Simulation summary

r2SCAN gives YSc2In2N5 (space group R3m) (uniaxial [0001] strain of +0.5%) a mean transverse strain of -0.097 %.
r2SCAN predicts that wurtzite GaN (space group P63mc) (-1.2% uniaxial strain along [1-100]) has a mean transverse strain of 0.302 %.
r2SCAN+rVV10 predicts that RuAlCl6 (space group R-3m) (uniaxial [0001] strain of -1%) (remark: not the ground state) has a mean transverse strain of 0.268 %.
r2SCAN gives RhPdAs (space group P-62m) (uniaxial [0001] strain of +2%) a mean transverse strain of -0.634 %.
r2SCAN predicts that MnCo3Ga2 (space group P-3m1) (uniaxial [1-100] strain of -1.2%) has a mean transverse strain of 0.358 %.
r2SCAN gives HfNi2Si2 (space group I4/mmm) (uniaxial [110] strain of +1%) a mean transverse strain of -0.297 %.
r2SCAN predicts that ordered In0.6Ga0.4As0.2Sb0.8 (space group R3m) (uniaxial [0001] strain of -1.5%) has a mean transverse strain of 0.340 %.
r2SCAN predicts that Na3WO3F3 (space group R3) (+1.2% uniaxial strain along [0001]) has a mean transverse strain of -0.284 %.